DFT results

Task: estimate the rev-vdW-DF2 result for CaPbSe2 (calcium lead selenide) in Cmmm, No. 65.
Answer: unit cell volume 228.0 Å³ and number of formula units Z 2

Q: What does PET-OMat-S (machine-learned potential) give for Pb2Si3Ge in P-6m2?
A: The unit cell volume is 333.4 Å³, the number of formula units Z is 2 and the volume per atom is 27.79 Å³.

Task: estimate the r2SCAN+rVV10 result for NaTl3Se4 (sodium thallium selenide) in P2/c, No. 13.
Answer: unit cell volume (Z = 2) 411.2 Å³

Task: estimate the r2SCAN result for Fe4CoRhPd2 intermetallic in I4/mmm, No. 139.
Answer: unit-cell volume 211.8 Å³, number of formula units Z 2 and volume per atom 13.24 Å³

Q: What does PBEsol give for Sc3CoIn3Ge2 (scandium cobalt indium germanide) in P-62m, No. 189?
A: The unit cell volume (Z = 1) is 168.6 Å³.

Q: What does rev-vdW-DF2 give for Zr3Ti3CoSe2 in P-62m?
A: The cell volume is 154.2 Å³, the number of atoms in the cell is 9 and the volume per atom is 17.14 Å³.

Q: What does GFN1-xTB (tight binding) give for TiO in P63/mmc?
A: The cell volume (4 atoms) is 40.03 Å³.

Task: estimate the SevenNet-0 (machine-learned potential) result for praseodymium aluminate in R-3c, No. 167.
Answer: conventional cell volume (hexagonal axes) 329.5 Å³, number of formula units Z 6 and volume per atom 10.98 Å³

Task: estimate the PBE result for LiMnN (lithium manganese nitride) in F-43m, No. 216.
Answer: volume of the unit cell (12 atoms) 116.8 Å³

Task: estimate the PBE result for ordered SrSe0.75S0.25 in Pm-3m, No. 221.
Answer: cell volume V 243.5 Å³ and number of atoms in the cell 8

Q: What does PBE+D3(BJ) give for calcite LuBO3 in R-3c?
A: The unit cell volume (hexagonal axes) is 342.2 Å³ and the number of atoms in the cell is 30.

Q: What does r2SCAN give for Sc4BCl6 in Pbam, No. 55?
A: The volume of the unit cell (Z = 2) is 526.0 Å³.

Q: What does r2SCAN give for CaMn2P2 in P-3m1?
A: The unit cell volume is 97.10 Å³ and the number of formula units Z is 1.

Q: What does optB88-vdW give for In2GaAlN4 in Pm?
A: The cell volume V is 108.5 Å³ and the number of atoms in the cell is 8.

Task: estimate the MACE-MPA-0+D3(BJ) (machine-learned potential) result for MgCd2HgSe4 (magnesium cadmium mercury selenide) in Cm, No. 8.
Answer: conventional cell volume 453.6 Å³ and number of formula units Z 2

Q: What does r2SCAN give for Sr2Gd5Sb3Te4 in I4/mmm?
A: The unit-cell volume is 903.8 Å³, the number of atoms in the cell is 28 and the volume per atom is 32.28 Å³.